CaZn3Te4 [I-42m] by HSE06 with spin-orbit coupling => linear-in-k spin-splitting parameter of the conduction band edge from HSE06 0.08 eV Å, HSE06 Rashba fraction of the CBM spin texture 0.00 %, fraction of the CBM spin texture along a single axis (HSE06) 50 %, overall weight of one spin axis in the CB-edge spin texture with the HSE06 hybrid functional 50 %, valley splitting at the valence band maximum (HSE06) 0.000 meV, difference between the minimum direct gap and the fundamental gap (HSE06+SOC) 0.00 eV